1. ScP₂Se₆ (space group R3, #146): r²SCAN+rVV10 layer work function 6.31 eV, layer net moment 1 μB per formula unit, layer thickness between outermost nuclei 3.50 Å, layer strain when freed 0.0 %, layer spacing in the crystal 6.69 Å, shortest contact between layers 3.82 Å